First-principles data

We ran PET-OMAD-S+D3(BJ) (machine-learned potential) on WSSe (space group P-3m1) and found that its unit cell volume (Z = 2) is 106.1 Å³ and its volume per atom is 17.68 Å³.
We ran SevenNet-l3i5 (machine-learned potential) on Mg3OSe2 (space group Immm) and found that its unit cell volume (12 atoms) is 204.0 Å³.
We ran DFT (r2SCAN) on TiOs3Si2 (space group P-3m1) and found that its unit cell volume (Z = 1) is 79.20 Å³.
When LiCd2InTe4 (space group I-4) is calculated with HSE06+D3, the unit cell volume is 511.5 Å³ and the number of formula units Z is 2.